Calculated properties

[r²SCAN+rVV10] Bi₄PdPt₃Sr₂ (#115): number of 6p electrons per bismuth atom in filled states = 3.5, centre of gravity of the occupied Bi 6p states with respect to the Fermi energy = -3.45 eV
[DFT-r2SCAN] CuGdPb (#186): number of 6s electrons per lead atom in filled states = 1.5, centre of gravity of the occupied Pb 6s states with respect to the Fermi energy = -9.31 eV, number of 6p electrons per lead atom in filled states = 3.2, centre of gravity of the occupied Pb 6p states with respect to the Fermi energy = -2.51 eV
[DFT-r2SCAN] AgLuOTe (#129): number of 4d electrons per silver atom in filled states = 9.9, VBM-referenced center of mass of the occupied Ag 4d partial DOS = -4.66 eV, number of 5d electrons per lutetium atom in filled states = 1.4, VBM-referenced center of mass of the occupied Lu 5d partial DOS = -4.62 eV, number of 4f electrons per lutetium atom in filled states = 14, VBM-referenced center of mass of the occupied Lu 4f partial DOS = -4.83 eV
[DFT-r2SCAN] CaMg2Pd (Cmcm): number of 4d electrons per palladium atom in filled states = 9.7, centre of gravity of the occupied Pd 4d states with respect to the Fermi energy = -3.18 eV
[DFT-r2SCAN] DyGe₃Ni (#65): number of 5d electrons per dysprosium atom in filled states = 2.3, centre of gravity of the occupied Dy 5d states with respect to the Fermi energy = -2.96 eV, number of 3d electrons per nickel atom in filled states = 8.9, centre of gravity of the occupied Ni 3d states with respect to the Fermi energy = -2.61 eV, number of 4s electrons per germanium atom in filled states = 1.4, centre of gravity of the occupied Ge 4s states with respect to the Fermi energy = -9.21 eV
[r²SCAN+U] BaO₄VY (#62): number of 2p electrons per oxygen atom in filled states = 5.0, VBM-referenced center of mass of the occupied O 2p partial DOS = -3.90 eV
[DFT-r2SCAN] CLu₂Tl (#194): number of 5d electrons per lutetium atom in filled states = 1.9, number of 4f electrons per lutetium atom in filled states = 14, centre of gravity of the occupied Lu 4f states with respect to the Fermi energy = -4.03 eV, number of 6s electrons per thallium atom in filled states = 1.4, centre of gravity of the occupied Tl 6s states with respect to the Fermi energy = -6.05 eV, number of 6p electrons per thallium atom in filled states = 2.1
[DFT-r2SCAN] C₂FeY (#9): number of 4d electrons per yttrium atom in filled states = 2.0, centre of gravity of the occupied Y 4d states with respect to the Fermi energy = -3.69 eV, number of 3d electrons per iron atom in filled states = 6.7, centre of gravity of the occupied Fe 3d states with respect to the Fermi energy = -2.50 eV, number of 2p electrons per carbon atom in filled states = 3.3, centre of gravity of the occupied C 2p states with respect to the Fermi energy = -5.11 eV
[DFT-r2SCAN] Cu₆Ge₂Pd (#71): number of 4p electrons per germanium atom in filled states = 3.3, centre of gravity of the occupied Ge 4p states with respect to the Fermi energy = -4.08 eV
[DFT-r2SCAN] Sc3FeC3 (Cmcm): number of 3d electrons per scandium atom in filled states = 1.8, number of 3d electrons per iron atom in filled states = 6.6, centre of gravity of the occupied Fe 3d states with respect to the Fermi energy = -3.26 eV, number of 2p electrons per carbon atom in filled states = 3.4, centre of gravity of the occupied C 2p states with respect to the Fermi energy = -2.90 eV
[r²SCAN+rVV10] Yb₂(C₃H₂O₆)₃·6H₂O (#155): number of 5d electrons per ytterbium atom in filled states = 1.1, VBM-referenced center of mass of the occupied Yb 5d partial DOS = -4.19 eV, number of 4f electrons per ytterbium atom in filled states = 13, VBM-referenced center of mass of the occupied Yb 4f partial DOS = -1.62 eV, number of 1s electrons per hydrogen atom in filled states = 0.4, VBM-referenced center of mass of the occupied H 1s partial DOS = -7.12 eV
[r²SCAN+rVV10] CuInSnSe4 (Imma): number of 3d electrons per copper atom in filled states = 9.7, VBM-referenced center of mass of the occupied Cu 3d partial DOS = -1.72 eV, number of 5s electrons per indium atom in filled states = 1.0, VBM-referenced center of mass of the occupied In 5s partial DOS = -6.21 eV, number of 5p electrons per indium atom in filled states = 1.6, number of 5s electrons per tin atom in filled states = 1.3
[DFT-r2SCAN] Bi₆O₂₀P₄Pb (#2): number of 6s electrons per lead atom in filled states = 1.9, VBM-referenced center of mass of the occupied Pb 6s partial DOS = -4.67 eV, number of 6p electrons per lead atom in filled states = 0.8, VBM-referenced center of mass of the occupied Pb 6p partial DOS = -3.30 eV, number of 6s electrons per bismuth atom in filled states = 1.8, VBM-referenced center of mass of the occupied Bi 6s partial DOS = -7.89 eV
[DFT-r2SCAN] Sr2Zn3InSn4 (P-4m2): number of 5s electrons per tin atom in filled states = 1.6, centre of gravity of the occupied Sn 5s states with respect to the Fermi energy = -7.63 eV, number of 5p electrons per tin atom in filled states = 3.5, centre of gravity of the occupied Sn 5p states with respect to the Fermi energy = -2.93 eV
[r²SCAN+rVV10] CuSbTe₂ (#62): number of 5s electrons per tellurium atom in filled states = 1.8, VBM-referenced center of mass of the occupied Te 5s partial DOS = -11.65 eV, number of 5p electrons per tellurium atom in filled states = 4.4, VBM-referenced center of mass of the occupied Te 5p partial DOS = -3.21 eV
[DFT-r2SCAN] La4Zn2Ga (R-3m): number of 5d electrons per lanthanum atom in filled states = 2.4, centre of gravity of the occupied La 5d states with respect to the Fermi energy = -1.36 eV, number of 4f electrons per lanthanum atom in filled states = 0.1, centre of gravity of the occupied La 4f states with respect to the Fermi energy = -0.87 eV, number of 3d electrons per zinc atom in filled states = 9.9, centre of gravity of the occupied Zn 3d states with respect to the Fermi energy = -7.18 eV
[DFT-r2SCAN] FeIr₂Rh (#139): number of 3d electrons per iron atom in filled states = 6.5, centre of gravity of the occupied Fe 3d states with respect to the Fermi energy = -3.43 eV, number of 4d electrons per rhodium atom in filled states = 8.2, centre of gravity of the occupied Rh 4d states with respect to the Fermi energy = -3.33 eV, number of 5d electrons per iridium atom in filled states = 7.9, centre of gravity of the occupied Ir 5d states with respect to the Fermi energy = -3.45 eV
[DFT-r2SCAN] CuPd₂Sn (#59): number of 4d electrons per palladium atom in filled states = 9.4, centre of gravity of the occupied Pd 4d states with respect to the Fermi energy = -3.44 eV, number of 3d electrons per copper atom in filled states = 9.8, centre of gravity of the occupied Cu 3d states with respect to the Fermi energy = -2.70 eV, number of 5s electrons per tin atom in filled states = 1.4, centre of gravity of the occupied Sn 5s states with respect to the Fermi energy = -8.44 eV
[DFT-r2SCAN] La5CuZn4 (P4/mmm): number of 5d electrons per lanthanum atom in filled states = 2.6, centre of gravity of the occupied La 5d states with respect to the Fermi energy = -1.63 eV, number of 4f electrons per lanthanum atom in filled states = 0.2, centre of gravity of the occupied La 4f states with respect to the Fermi energy = -1.03 eV, number of 3d electrons per copper atom in filled states = 9.7, centre of gravity of the occupied Cu 3d states with respect to the Fermi energy = -2.99 eV
[DFT-r2SCAN] Ca2IrPd3Sb4 (P-4m2): number of 5d electrons per iridium atom in filled states = 8.3, centre of gravity of the occupied Ir 5d states with respect to the Fermi energy = -2.67 eV, number of 4d electrons per palladium atom in filled states = 9.4, centre of gravity of the occupied Pd 4d states with respect to the Fermi energy = -3.56 eV, number of 5s electrons per antimony atom in filled states = 1.7, centre of gravity of the occupied Sb 5s states with respect to the Fermi energy = -9.93 eV
[r²SCAN+U] CoCuO₁₂V₄ (#1): number of 2p electrons per oxygen atom in filled states = 4.8, VBM-referenced center of mass of the occupied O 2p partial DOS = -3.15 eV
[DFT-r2SCAN] Pd9Ga2Bi (P4/mmm): number of 4d electrons per palladium atom in filled states = 9.3, centre of gravity of the occupied Pd 4d states with respect to the Fermi energy = -2.66 eV, number of 4s electrons per gallium atom in filled states = 1.2, centre of gravity of the occupied Ga 4s states with respect to the Fermi energy = -6.33 eV, number of 4p electrons per gallium atom in filled states = 1.9, centre of gravity of the occupied Ga 4p states with respect to the Fermi energy = -3.79 eV
[r²SCAN+rVV10] Cr₂PtTe₆ (#162): number of 5d electrons per platinum atom in filled states = 8.9, centre of gravity of the occupied Pt 5d states with respect to the Fermi energy = -3.92 eV, number of 3d electrons per chromium atom in filled states = 4.9, centre of gravity of the occupied Cr 3d states with respect to the Fermi energy = -1.94 eV, number of 5s electrons per tellurium atom in filled states = 1.9, centre of gravity of the occupied Te 5s states with respect to the Fermi energy = -11.23 eV
[r²SCAN+rVV10] O₄SSn (#2): number of 5s electrons per tin atom in filled states = 1.8, VBM-referenced center of mass of the occupied Sn 5s partial DOS = -3.62 eV, number of 5p electrons per tin atom in filled states = 1.0, VBM-referenced center of mass of the occupied Sn 5p partial DOS = -4.86 eV, number of 3p electrons per sulfur atom in filled states = 1.2, VBM-referenced center of mass of the occupied S 3p partial DOS = -7.45 eV
[r²SCAN+rVV10] C₄H₆N₃NaO₆ (#14): number of 2p electrons per carbon atom in filled states = 2.3, VBM-referenced center of mass of the occupied C 2p partial DOS = -5.36 eV, number of 2p electrons per oxygen atom in filled states = 4.8, VBM-referenced center of mass of the occupied O 2p partial DOS = -2.71 eV, number of 2p electrons per nitrogen atom in filled states = 3.3, VBM-referenced center of mass of the occupied N 2p partial DOS = -3.91 eV
[r²SCAN+U] H₂Mn₂O₅S (#62): number of 2p electrons per oxygen atom in filled states = 5.0, VBM-referenced center of mass of the occupied O 2p partial DOS = -4.61 eV
[DFT-r2SCAN] GeMn₃Si₂Ti₃ (#189): number of 3d electrons per titanium atom in filled states = 3.0, centre of gravity of the occupied Ti 3d states with respect to the Fermi energy = -1.79 eV, number of 3d electrons per manganese atom in filled states = 5.7, centre of gravity of the occupied Mn 3d states with respect to the Fermi energy = -2.73 eV, number of 4s electrons per germanium atom in filled states = 1.4, centre of gravity of the occupied Ge 4s states with respect to the Fermi energy = -9.72 eV
[DFT-r2SCAN] AlBa₂InO₅ (#74): number of 5p electrons per barium atom in filled states = 5.9, VBM-referenced center of mass of the occupied Ba 5p partial DOS = -11.08 eV, number of 5s electrons per indium atom in filled states = 0.6, VBM-referenced center of mass of the occupied In 5s partial DOS = -5.35 eV, number of 5p electrons per indium atom in filled states = 0.8, VBM-referenced center of mass of the occupied In 5p partial DOS = -3.34 eV
[DFT-r2SCAN] Cu8Sb (I4/mmm): number of 3d electrons per copper atom in filled states = 9.8, centre of gravity of the occupied Cu 3d states with respect to the Fermi energy = -3.16 eV, number of 5s electrons per antimony atom in filled states = 1.7, centre of gravity of the occupied Sb 5s states with respect to the Fermi energy = -10.18 eV, number of 5p electrons per antimony atom in filled states = 3.9, centre of gravity of the occupied Sb 5p states with respect to the Fermi energy = -4.77 eV
[r²SCAN+U] Na2Cu2(P2O7)F2 (C2/c): number of 2p electrons per fluorine atom in filled states = 5.7, VBM-referenced center of mass of the occupied F 2p partial DOS = -2.38 eV
[r²SCAN+rVV10] Br₄Cl₃Nb₃Te (#156): number of 4d electrons per niobium atom in filled states = 4.0, VBM-referenced center of mass of the occupied Nb 4d partial DOS = -2.51 eV, number of 5s electrons per tellurium atom in filled states = 1.8, VBM-referenced center of mass of the occupied Te 5s partial DOS = -10.64 eV, number of 5p electrons per tellurium atom in filled states = 4.0, VBM-referenced center of mass of the occupied Te 5p partial DOS = -2.13 eV
[DFT-r2SCAN] As₂BaOZr₂ (#123): number of 4p electrons per arsenic atom in filled states = 4.2, centre of gravity of the occupied As 4p states with respect to the Fermi energy = -2.98 eV, number of 2p electrons per oxygen atom in filled states = 4.9, centre of gravity of the occupied O 2p states with respect to the Fermi energy = -6.58 eV